r²SCAN run on LiZn2F5 (space group Cmcm) finished: mean Bader basin volume (Li) = 3.1 Å³, mean Bader basin volume (Zn) = 8.9 Å³, mean Bader basin volume (F) = 14.7 Å³
TPSS run on BIn3NP3 (space group Cm) (remark: doubtful: it includes the strain energy of another functional's geometry) finished: formation energy = 0.0 eV/atom
HSE06 run on SrO2 (strontium dioxide) (space group C2/c) finished: computed least direct gap = 5.33 eV, computed band gap with spin-orbit coupling = 5.18 eV
r²SCAN run on B2SbTi5 (space group I4/mcm) finished: mean Bader charge (Ti) = 1.15 e, mean Bader charge (B) = -1.86 e, mean Bader charge (Sb) = -2.04 e
r²SCAN run on NiSc3Zn8 (space group R3m) finished: width of hyperbolic range = 0.00 eV, mean interband ε2 from 800 to 2500 nm = 47
r²SCAN+rVV10 run on cubic CuS2(110) grown on cubic HoRh(110) finished: work of separation = 3.63 J/m², shortest distance across = 2.32 Å, contact potential = 1.69 eV
r²SCAN run on TaAu8 (space group I4/mmm) finished: plasma frequency = 5.25 eV, rms Fermi velocity = 7.01 ×10⁵ m/s, resistivity times mean free path = 13.4 ×10⁻¹⁶ Ω m², lowest plasma frequency = 4.71 eV, highest plasma frequency = 6.20 eV, resistivity times mean free path along best axis = 9.26 ×10⁻¹⁶ Ω m²
r²SCAN run on AgHf2(107) slab (space group I4/mmm) finished: surface energy = 1.8 J/m2
r²SCAN run on Rh2YZn3 (space group P6/mmm) finished: bulk modulus = 131 GPa
r²SCAN run on Ag2Cu5 (space group C2/m), neutral vacant silver site, silver-rich environment finished: formation energy = 0.9 eV
r²SCAN with independent particles and G0W0's gap, at 589 nm run on cubic scandium(III) fluoride, geometry optimized with r2SCAN finished: refractive index = 1.37, birefringence = 0.000 [measured: refractive index 1.401 (at 589 nm)]
r²SCAN run on Ge2La6N (space group P21/c) finished: density = 6.15 g/cm³
PBEsol run on BeZn3Te3S (space group Cm) finished: volume = 24 Å³/atom
r²SCAN run on AuHfIn (space group F-43m) finished: shear modulus = 59.8 GPa, Young's modulus = 155 GPa, Poisson ratio = 0.29, density = 12.3 g/cm³, hydrostatic bulk modulus = 125 GPa, universal anisotropy index = 0.24
r²SCAN run on AuEu (space group Pnma) finished: mean Bader basin volume (Eu) = 21.8 Å³, mean Bader basin volume (Au) = 32.4 Å³
r²SCAN run on N2O3Zr3 (space group Cm), T/K = 300 finished: lattice thermal conductivity within one 100 nm grain (a) = 5.6 W/(m K), lattice thermal conductivity within one 100 nm grain (b) = 8.1 W/(m K), lattice thermal conductivity within one 100 nm grain (c) = 7.8 W/(m K)
r²SCAN run on TbB3O6 (terbium metaborate) (space group Pca21) (remark: 4f levels left out) finished: computed band gap = 6.1 eV
r²SCAN+U and HSE06 run on MgMn4O8 (space group Pc) finished: elastic constant (C46) = -5.1 GPa
r²SCAN+rVV10 run on Br6GdY (space group C2) finished: electrons per atom (filled shells, Gd 5d) = 1.7, electrons per atom (filled shells, Gd 4f) = 7.1, band centre from the valence band top (filled shells, Gd 4f) = -3.71 eV, electrons per atom (filled shells, Y 4d) = 1.7, electrons per atom (filled shells, Br 4p) = 5.3, band centre from the valence band top (filled shells, Br 4p) = -1.31 eV
r²SCAN + spin-orbit coupling run on MoP2 (molybdenum diphosphide) (space group Cmc21) (remark: The undoped crystal's own electrons and holes change the coefficient by 10 μV/K or more up to 10²¹ per cm³ at 300 K, up to 10²¹ at 600 K and up to 10²¹ at 900 K, and the second set's often at heavier doping and lower temperature too. Those values, of which some even have their sign reversed, hang on the overlap, and on giving electrons and holes the same relaxation time. r2SCAN can close a real gap. HSE06 gives these bands no gap) finished: undoped Seebeck coefficient (a, 300 K) = 5 μV/K, undoped Seebeck coefficient (a, 600 K) = 7 μV/K, undoped Seebeck coefficient (a, 900 K) = 6 μV/K, undoped Seebeck coefficient (b, 300 K) = -14 μV/K, undoped Seebeck coefficient (b, 600 K) = -27 μV/K, undoped Seebeck coefficient (b, 900 K) = -38 μV/K
WC run on NiV (space group P4/mmm), uniaxially strained by +1% along [001] finished: volume = 12 Å³/atom
r²SCAN run on InO6WY (space group P42nm) (remark: signs depend on the cell's orientation) finished: Pockels coefficient (r33) = 4.97 pm/V, Pockels coefficient (r51) = 1.07 pm/V, Pockels coefficient (r13) = 0.99 pm/V
r²SCAN run on S3Se2TeZn6 (space group C2) finished: electron effective mass = 0.16 m_e
r²SCAN+rVV10 run on C2H6N2O (space group P212121) finished: energy above hull = 66 meV/atom, cohesive energy = 4.24 eV/atom, density = 1.33 g/cm³